aluminum telluride in C2/c, monoclinic; PBEsol; volume 26.7 Å³ per atom
ordered PbS₀.₂Se₀.₈ in Immm, orthorhombic; GFN1-xTB (tight binding); volume 25.4 Å³ per atom
BGeLiS₄ in C2, monoclinic; PBEsol (remark: doubtful); electron effective mass 1.26 m0
Cu₂Ti₃Zr₂ in R3m, rhombohedral; r2SCAN; magnetic moment per atom 0.00 Bohr magnetons per atom
Ba₃NP in Pnma, orthorhombic; HSE06; calculated lowest direct bandgap 0.95 eV; calculated Eg (with SOC) 0.95 eV
C₅H₄MgN₂O₅ in P2₁, monoclinic; HSE06; ε∞ 2.64; index of refraction (n) 1.62; birefringence magnitude 0.249; R (below Eg) 0.057; electronic polarizability 14.0 Å³ per formula unit
AsCu in P6₃/mmc, hexagonal; r2SCAN; CIELAB lightness L* 91; a* value 0.00; b* 1; C* (CIELAB color) 1
La2MgRu2 in C2/c; r2SCAN; ε1 at 633 nm 5.0; dielectric loss factor ε″ at 633 nm wavelength 23